r²SCAN predicts that Ca2Zr7O16 (space group C2/m, #12) has a volume of the conventional unit cell (50 atoms) of 637.5 Å³ and a volume per atom of 12.75 Å³.
r²SCAN gives anticotunnite Li2O a cell volume V of 91.01 Å³ and a number of atoms in the cell of 12.